DFT results

formula & symmetry & case & method & result \\
\hline
orthorhombic NiZn2 & Immm, #71 & - & r²SCAN & ΔH_f -0.2 eV per atom \\
tetragonal NdZnAsO & P4/nmm, #129 & hole transport & HSE06 & Seebeck coefficient at 300 K and a carrier concentration of 1e+18 cm⁻³ 575 μV K⁻¹; Seebeck coefficient at 300 K and a carrier concentration of 1e+19 cm⁻³ 378 μV K⁻¹; Seebeck coefficient at 300 K and a carrier concentration of 1e+20 cm⁻³ 189 μV K⁻¹; Seebeck coefficient at 300 K and a carrier concentration of 1e+21 cm⁻³ 47 μV K⁻¹ \\